DFT results

Au5Tl (Cmmm)
functional: PET-OMat-S (machine-learned potential)
remark: doubtful: it relaxed to a cell whose proportions differ from the given one's by over 8%
unit cell volume: 232.2 Å³
number of atoms in the cell: 12